Computed values

Ba-Ni-Cu compound BaNi2Cu in R3m
functional: r2SCAN+SOC
MAE density: 0.34 MJ/m³
E_MAE: 0.085 meV per magnetic atom
spin-only saturation magnetization μ₀M_s: 0.09 T

Nb-Fe-Co-Al compound Nb3Fe5Co3Al in P3m1
functional: r2SCAN+SOC
MAE density: -1.27 MJ/m³
E_MAE: -0.16 meV per magnetic atom
spin-only saturation magnetization μ₀M_s: 1.03 T

Ti-Ni-Pt compound TiNi4Pt3 in I4/mmm
functional: r2SCAN+SOC
MAE density: -0.15 MJ/m³
E_MAE: -0.019 meV per magnetic atom
spin-only saturation magnetization μ₀M_s: 0.09 T

MnAlSiO5 in Pnnm
functional: r2SCAN+SOC
MAE density: 0.65 MJ/m³
E_MAE: 0.37 meV per magnetic atom

Nb-Co-Ru compound NbCoRu2 in P4/mmm
functional: r2SCAN+SOC
MAE density: 0.34 MJ/m³
E_MAE: 0.12 meV per magnetic atom

CrGe in P213
functional: r2SCAN+SOC
MAE density: 0.51 MJ/m³
E_MAE: 0.093 meV per magnetic atom

calcium iron iridium silicide Ca2FeIr4Si3 in P-4m2
functional: r2SCAN+SOC
MAE density: 2.59 MJ/m³
E_MAE: 2.7 meV per magnetic atom

Fe2Pd8Sn in C2/m
functional: r2SCAN+SOC
MAE density: 0.49 MJ/m³
E_MAE: 0.25 meV per magnetic atom
anisotropy field: 2.1 T
hardness parameter κ: 1.34
theoretical maximum energy product: 68 kJ/m³
spin-only saturation magnetization μ₀M_s: 0.58 T

V2NiPt8 in Immm
functional: r2SCAN+SOC
MAE density: 0.33 MJ/m³
E_MAE: 0.34 meV per magnetic atom

CaFeNiGe2 in I-4m2
functional: r2SCAN+SOC
MAE density: -0.78 MJ/m³
E_MAE: -0.41 meV per magnetic atom

yttrium bismuth iron oxide YBi2FeO6 in R3
functional: r2SCAN+SOC
MAE density: 0.13 MJ/m³
E_MAE: 0.11 meV per magnetic atom

calcium manganese oxide CaMnO2 in R-3m
functional: r2SCAN+SOC
MAE density: 0.072 MJ/m³
E_MAE: 0.022 meV per magnetic atom

Hf-Zr-Fe compound HfZr2Fe3 in P4/mmm
functional: r2SCAN+SOC
MAE density: 1.60 MJ/m³
E_MAE: 0.32 meV per magnetic atom

sodium titanium vanadium selenide Na3Ti2VSe6 in C2/m
functional: r2SCAN+SOC
MAE density: 0.021 MJ/m³
E_MAE: 0.011 meV per magnetic atom
spin-only saturation magnetization μ₀M_s: 0.18 T

LiBa2Fe2N3 in C2/c
functional: r2SCAN+SOC
MAE density: 0.054 MJ/m³
E_MAE: 0.023 meV per magnetic atom

zinc manganese oxide ZnMnO2 in I-42d
functional: r2SCAN+SOC
MAE density: -0.089 MJ/m³
E_MAE: -0.028 meV per magnetic atom

iron indium fluoride FeInF6 in R-3
functional: r2SCAN+SOC
MAE density: 0.029 MJ/m³
E_MAE: 0.019 meV per magnetic atom

V-Pd-Pt compound VPd2Pt4 in C2/m
functional: r2SCAN+SOC
MAE density: 1.30 MJ/m³
E_MAE: 0.84 meV per magnetic atom
spin-only saturation magnetization μ₀M_s: 0.11 T

Fe7Se8 in P3121
functional: r2SCAN+SOC
MAE density: -0.82 MJ/m³
E_MAE: -0.20 meV per magnetic atom
spin-only saturation magnetization μ₀M_s: 0.17 T
experiment: Fe7Se8 (NiAs type): magnetic anisotropy constant = 0.25 MJ/m³, saturation magnetisation = 0.088 T

Ti-Ni-Rh-Pt compound TiNiRhPt in Pmmm
functional: r2SCAN+SOC
MAE density: 0.65 MJ/m³
E_MAE: 0.22 meV per magnetic atom
spin-only saturation magnetization μ₀M_s: 0.15 T

Cr-Mn compound Cr13Mn3 in Amm2
functional: r2SCAN+SOC
MAE density: 0.035 MJ/m³
E_MAE: 0.0030 meV per magnetic atom